Computed values

1T-hafnium(IV) selenide, +0.75% equibiaxial strain in (0001) by M08-SO => calculated band gap 3.39 eV; vs expt.: HfSe2 (P-3m1): band gap = 1.13 eV (n-type)
barium metaantimonate in #162, Oᵢ by HSE => transition level above valence band (+1/0) 1.70 eV, transition level below conduction band (+1/0) 3.13 eV, transition level above valence band (0/-2) 3.88 eV, transition level below conduction band (0/-2) 0.95 eV
MnW₈ in #139 by r²SCAN => sizes of spin moments (with spin-orbit coupling, Mn) 2.95 μB, net spin moment (with spin-orbit coupling) 2.32 μB per formula unit
chalcopyrite zinc tin diphosphide in #122 by GGA-PBEsol => elastic constant C33 111 GPa, elastic constant C44 53.5 GPa, elastic constant C66 53.4 GPa